compound, space group, functional, remark, result
zinc blende aluminum arsenide, F-43m, LDA, -, volume of the conventional unit cell (Z = 4) 177.9 Å³
manganese orthosilicate, Fd-3m, SevenNet-l3i5 (machine-learned potential), not the ground state, unit-cell volume 618.7 Å³; number of formula units Z 8; volume per atom 11.05 Å³
CsHgBi, P63/mmc, r²SCAN+rVV10, -, volume of the conventional unit cell (6 atoms) 251.0 Å³; volume per atom 41.83 Å³
RbInH2, C2/m, r2SCAN, -, unit cell volume 829.4 Å³; number of atoms in the cell 32